DFT results

We ran r2SCAN on B on Si's site next to Sn on Si's site in diamond cubic Si [Fd-3m] and found that its lowest energy found relative to the nearest-neighbour configuration for defects 3.85 Å apart in charge state -1 is 0.11 eV, its lowest energy found relative to the nearest-neighbour configuration for defects 4.52 Å apart in charge state -1 is 0.17 eV and its lowest energy found relative to the nearest-neighbour configuration for defects 5.45 Å apart in charge state -1 is 0.16 eV.
When Heusler Ni2FeAl is calculated with r2SCAN+SOC, the Ni orbital magnetic moment (spin quantization axis along a) is 0.032 μB and the Fe orbital magnetic moment (spin quantization axis along a) is 0.040 μB.
When a-As20Sb34Se46 (at.%) is calculated with r2SCAN+rVV10 (remark: a learned potential made the glass), the density ρ is 5.194 g/cm³, the Young's modulus E is 22.013 GPa, the mean coordination number is 2.673, the mean nearest-neighbour bond distance is 2.621 Å and the ΔE_form is -0.094 eV/atom.
We ran r2SCAN on the (100) surface of KTlBaZn2Si2Te8 [P222] and found that its γ_surf is 0.20 J/m2.